Calculated properties

Q: What does r²SCAN+U give for MnFeP4O12 (C2/c) (at 300 K)?
A: The lattice thermal conductivity within one 100 nm grain (a) is 0.97 W/(m K), the lattice thermal conductivity within one 100 nm grain (b) is 1.2 W/(m K) and the lattice thermal conductivity within one 100 nm grain (c) is 1.1 W/(m K).

Task: estimate the r²SCAN result for YBiCu2O2S2 (P4mm).
Answer: nearest neighbours (Y–O) 2.26 Å, nearest neighbours (Bi–O) 2.27 Å and nearest neighbours (Cu–S) 2.36 Å

Task: estimate the HSE06 result for GdSiO (R-3m).
Answer: calculated band gap 1.1 eV

Task: estimate the r²SCAN result for MgTcF6 (P-31c).
Answer: largest spin moment within a sphere 1.74 μB, mean spin splitting in the top 1 eV of filled states 0.006 eV, mean spin splitting in the bottom 1 eV of empty states 0.00 eV and best other order less best altermagnet 0.1 meV per magnetic atom

Q: What does HSE06 give for ordered MoTe1.5Se0.5 (P63/mmc)?
A: The calculated least direct gap is 1.27 eV.

Task: estimate the r²SCAN and r²SCAN+rVV10 result for GeSbTe (Pnna).
Answer: highest polar longitudinal frequency 263 cm-1

Q: What does AM05 give for Hf3N2 (R3m) (remark: doubtful: it includes the strain energy of another functional's geometry)?
A: The formation energy is -1.4 eV per atom.

Q: What does r²SCAN+rVV10 give for SiAs4Te7 (P-3m1)?
A: The mean Bader basin volume (Si) is 17.6 Å³, the mean Bader basin volume (As) is 20.7 Å³ and the mean Bader basin volume (Te) is 32.6 Å³.